{"compound": "PdSe (palladium selenide)", "space_group": "P42/m, No. 84", "method": "r²SCAN", "average 400–700 nm optical absorption per particle volume for a small spherical nanoparticle in water [μm² per μm³]": 13.9}